DFT results

r²SCAN+rVV10 gives YBiOSe2 [P4/nmm, #129] an oxygen 2p occupation number per atom of 4.9, an O 2p-band center vs. VBM (occupied states) of -3.23 eV, a selenium 4p occupation number per atom of 4.6 and a Se 4p-band center vs. VBM (occupied states) of -2.21 eV. r2SCAN gives Na3NpO4(O2) [P21/c, #14] a neptunium 6d occupation number per atom of 1.8, a Np 6d-band center vs. VBM (occupied states) of -4.03 eV, a neptunium 5f occupation number per atom of 3.6, a Np 5f-band center vs. VBM (occupied states) of -2.51 eV, an oxygen 2p occupation number per atom of 4.5 and an O 2p-band center vs. VBM (occupied states) of -2.99 eV. r²SCAN+rVV10 gives Pb3SnTe4 [Pmn21, #31] a tellurium 5s occupation number per atom of 1.8, a Te 5s-band center vs. VBM (occupied states) of -10.91 eV, a tellurium 5p occupation number per atom of 4.4 and a Te 5p-band center vs. VBM (occupied states) of -2.26 eV. r2SCAN gives Pb2UO2(TeO3)3 [P21/c, #14] a lead 6s occupation number per atom of 1.9, a Pb 6s-band center vs. VBM (occupied states) of -5.23 eV, a lead 6p occupation number per atom of 0.9, a Pb 6p-band center vs. VBM (occupied states) of -2.99 eV, a uranium 6d occupation number per atom of 1.7 and a U 6d-band center vs. VBM (occupied states) of -3.81 eV. r²SCAN+rVV10 predicts that C10H16BrN2O2S4Sb [P-1, #2] has an antimony 5p occupation number per atom of 2.1, a Sb 5p-band center vs. VBM (occupied states) of -2.94 eV, a carbon 2p occupation number per atom of 2.7, a C 2p-band center vs. VBM (occupied states) of -5.55 eV, an oxygen 2p occupation number per atom of 4.5 and an O 2p-band center vs. VBM (occupied states) of -3.83 eV. r2SCAN gives BaCu6Ge2 [P4/mmm] a barium 5p occupation number per atom of 6.0, an occupied Ba 5p band centre relative to EF of -13.65 eV, a copper 3d occupation number per atom of 9.8, an occupied Cu 3d band centre relative to EF of -3.04 eV, a germanium 4s occupation number per atom of 1.7 and an occupied Ge 4s band centre relative to EF of -8.43 eV. r2SCAN predicts that Ba3Ag9Al2 [Immm, #71] has a barium 5p occupation number per atom of 6.0, an occupied Ba 5p band centre relative to EF of -14.19 eV, a silver 4d occupation number per atom of 9.9, an occupied Ag 4d band centre relative to EF of -5.02 eV, an aluminum 3p occupation number per atom of 2.8 and an occupied Al 3p band centre relative to EF of -2.54 eV. r²SCAN+rVV10 predicts that magnesium tetrafluoroborate [C2/m, #12] has a boron 2p occupation number per atom of 0.8, a B 2p-band center vs. VBM (occupied states) of -4.32 eV, a fluorine 2p occupation number per atom of 5.6 and a F 2p-band center vs. VBM (occupied states) of -2.09 eV. r²SCAN+rVV10 gives Ba4HfS6 [R-3c, #167] a barium 5p occupation number per atom of 6.0, a Ba 5p-band center vs. VBM (occupied states) of -11.89 eV, a hafnium 5d occupation number per atom of 2.6, a sulfur 3p occupation number per atom of 5.2 and a S 3p-band center vs. VBM (occupied states) of -1.50 eV. r²SCAN+U predicts that RbNiScF6 [Imma] has a fluorine 2p occupation number per atom of 5.7 and a F 2p-band center vs. VBM (occupied states) of -3.32 eV. r2SCAN gives CuInAl4Se8 [C2, #5] a selenium 4p occupation number per atom of 4.6 and a Se 4p-band center vs. VBM (occupied states) of -3.14 eV. r2SCAN predicts that GaCrTi3Se8 [R3m, #160] has a gallium 4s occupation number per atom of 1.1, a Ga 4s-band center vs. VBM (occupied states) of -7.87 eV, a gallium 4p occupation number per atom of 1.7, a chromium 3d occupation number per atom of 4.7, a Cr 3d-band center vs. VBM (occupied states) of -2.66 eV and a titanium 3d occupation number per atom of 2.7. r²SCAN+rVV10 predicts that C7H3NO4Pb [P21/c] has an oxygen 2p occupation number per atom of 4.7, an O 2p-band center vs. VBM (occupied states) of -3.16 eV, a nitrogen 2p occupation number per atom of 3.6, a N 2p-band center vs. VBM (occupied states) of -4.28 eV, a hydrogen 1s occupation number per atom of 0.7 and a H 1s-band center vs. VBM (occupied states) of -6.05 eV. r2SCAN gives La2Ir2In [Immm, #71] an indium 5s occupation number per atom of 1.2, an occupied In 5s band centre relative to EF of -6.18 eV, an indium 5p occupation number per atom of 2.0 and an occupied In 5p band centre relative to EF of -2.64 eV. r2SCAN gives MgRu2Si2 [P4/mbm, #127] a ruthenium 4d occupation number per atom of 7.7, an occupied Ru 4d band centre relative to EF of -3.01 eV, a silicon 3p occupation number per atom of 2.8 and an occupied Si 3p band centre relative to EF of -4.79 eV. r2SCAN predicts that BaPtIn4 [Cmcm, #63] has a barium 5p occupation number per atom of 5.9, an occupied Ba 5p band centre relative to EF of -13.54 eV, a platinum 5d occupation number per atom of 9.1, an occupied Pt 5d band centre relative to EF of -3.33 eV, an indium 5s occupation number per atom of 1.3 and an occupied In 5s band centre relative to EF of -5.24 eV.